Within r²SCAN, Sr<sub>2</sub>Ag<sub>6</sub>Al<sub>3</sub> in R-3c, no. 167 is found to have a plasma energy ħω_p of 2.95 eV, an RMS Fermi velocity of 4.61 ×10⁵ m/s, a ρ·λ of 28.4 ×10⁻¹⁶ Ω m², a smallest principal plasma frequency of 2.80 eV, a highest plasma frequency ω<sub>p</sub> in any direction of 3.02 eV and a product of resistivity and electron mean free path along the most favourable axis of 27.8 ×10⁻¹⁶ Ω m². Ba<sub>2</sub>CuAl in R3m, no. 160 was studied in r2SCAN+rVV10, where its plasma energy ħω_p equals 2.74 eV, its RMS Fermi velocity equals 4.11 ×10⁵ m/s, its ρ·λ equals 28.7 ×10⁻¹⁶ Ω m², its smallest principal plasma frequency equals 2.15 eV, its highest plasma frequency ω<sub>p</sub> in any direction equals 2.99 eV and its product of resistivity and electron mean free path along the most favourable axis equals 25.0 ×10⁻¹⁶ Ω m². Within r2SCAN shifted to the HSE06 gap, CaRuF<sub>6</sub> in P312, no. 149 is found to have a calculated energy difference ΔE (absorption onset minus band gap) of 0.03 eV, a photon energy hν at the 10 per micron onset of direct absorption of 6.30 eV, an absorption coefficient at 589 nm from direct transitions of 0.00 per μm and an ideal solar conversion efficiency of a 0.5 micron thick PV cell without phonon-assisted absorption of 2.7 %. YCuMg<sub>14</sub>O<sub>16</sub> in P4/mmm, no. 123 was studied in r²SCAN, where its Y 4d electron count per atom (filled states) equals 1.4, its mean energy of the filled yttrium 4d states measured from the valence band edge equals -7.37 eV, its Cu 3d electron count per atom (filled states) equals 9.9, its mean energy of the filled copper 3d states measured from the valence band edge equals -1.20 eV, its O 2p electron count per atom (filled states) equals 5.4 and its mean energy of the filled oxygen 2p states measured from the valence band edge equals -6.01 eV.